DFT results

Cs3TaSb8 (space group C2) by r2SCAN => total magnetic moment 0.00 μB per formula unit
orthorhombic Cs4HgCdSn2 (space group Pmma) by r2SCAN+rVV10 => total magnetic moment 0.00 μB per formula unit
orthorhombic ScGa2 (space group Imma) by r2SCAN+rVV10 => total magnetic moment 0.00 μB per formula unit
hexagonal VMo2N3 (space group P6_3/mmc) by r2SCAN => total magnetic moment 0.00 μB per formula unit
triclinic Mg7ZnSb8F40 (space group P1) by r2SCAN => total magnetic moment 0.00 μB per formula unit
triclinic Co2Zn3O5 (space group P-1) by PBE+U => total magnetic moment 0.00 μB per formula unit
LaDyNi4 (space group F-43m) by r2SCAN (remark: 4f moments left out) => total magnetic moment 0.00 μB per formula unit
Cd2SBr2 (space group I-4m2) by HSE06+D3 => total magnetic moment 0.00 μB per formula unit
Mn2Rh2SbBi3 (space group Pm) by PBE => total magnetic moment 0.00 μB per formula unit
orthorhombic Sc3Ge2 (space group Pmma) by r2SCAN (remark: the magnetic order is undecided) => total magnetic moment 0.11 μB per formula unit
triclinic MnFe2PtPd2 (space group P-1) by PBEsol (remark: another spin order may be lower) => total magnetic moment 10.60 μB per formula unit
cubic Laves phase ScFe2 by r2SCAN => total magnetic moment 3.34 μB per formula unit
trigonal Sr5PtC2S2 (space group P3m1) by r2SCAN => total magnetic moment 0.00 μB per formula unit
orthorhombic ScMg2Al20 (space group Amm2) by r2SCAN => total magnetic moment 0.00 μB per formula unit
rhombohedral Pd3Se8 (space group R-3) by r2SCAN => total magnetic moment 0.00 μB per formula unit
orthorhombic Tb3ZrP4 (space group Cmmm) by PBEsol (remark: another spin order may be lower) => total magnetic moment 17.69 μB per formula unit